## ordered In0.25Al0.75P0.75Sb0.25 (Pmm2), [001] axis strained uniaxially by -1%
rev-vdW-DF2 results
average electron effective mass: 0.22 m_e

## Rb3As2Br6Cl3 (P-3m1)
r2SCAN+rVV10 results
average electron effective mass: 0.37 m_e

## CaMg5N4 (C2)
LDA results
average electron effective mass: 0.17 m_e

## Na2Pb2(CO3)3 (Amm2)
r2SCAN results
average electron effective mass: 0.67 m_e

## Si4H8N2S2 (C2/c)
LDA results
average electron effective mass: 0.90 m_e

## TlFePuO6 (P-31c)
r2SCAN results
average electron effective mass: 5.80 m_e

## FrOsCl6 (C2/c)
r2SCAN+rVV10 results
average electron effective mass: 5.20 m_e

## Rb2KTlF6 (C2/m)
r2SCAN results
average electron effective mass: 0.90 m_e